| Crystal | Space group | System | Method | Remark | Surface electron affinity [eV] |
|---|---|---|---|---|---|
| ZnMo2O4 | Fd-3m, no. 227 | (1 0 0) slab, outermost layer Zn, subsurface Mo2O4, from the bulk band edges | hybrid DFT (HSE06) | - | 2.31 |
| BaHfSe3 | Cmcm, no. 63 | (0 0 1) slab, thickness t = 10.4 Å | HISS+SOC | - | 3.20 |
| InGaNAs | Pmc21 | (110) surface, 6.6 Å film | hybrid DFT (HSE06) | - | 4.00 |
| Ag2ZnI4 | Pmn21 | (010) surface, ending in 2 I over Zn, from the bulk band edges | hybrid DFT (HSE06) | - | 3.80 |
| Cr2XeF10 | P-1, no. 2 | (0 0 1) slab, outermost layer F, subsurface CrF, F, F, Xe and F, from the bulk band edges | hybrid DFT (HSE06) | - | 6.85 |
| AgInTe2 | I-42d | (101) surface, ending in Ag over Te and Ag, from the bulk band edges | r2SCAN+rVV10 | - | 4.59 |
| RaAg2SiSe4 | I222, no. 23 | (0 1 0) slab, thickness t = 10.9 Å | hybrid DFT (HSE06) | - | 3.39 |
| Ba2Gd(BO3)2Cl | P21/m | (100) surface, ending in O over Ba, from the bulk band edges | hybrid DFT (HSE06) | - | 0.88 |
| C16H20Cl2FeMnN6O2 | P-1, no. 2 | (0 1 0) slab, outermost layer H, subsurface N, from the bulk band edges | r2SCAN+rVV10 | - | 2.15 |
| BaYCuTe3 | Cmcm | (011) surface, ending in Cu over Te, from the bulk band edges | r2SCAN+rVV10 | - | 4.27 |
| Tm(OH)2Cl | P21/m | (001) surface, ending in Cl over H, from the bulk band edges | r2SCAN+rVV10 | 4f levels left out | 2.40 |
| Tm6ReO12 | R-3, no. 148 | (21-34) slab, outermost layer Tm6ReO12, subsurface Tm6ReO12, from the bulk band edges | DFT (r2SCAN) | 4f levels left out | 3.70 |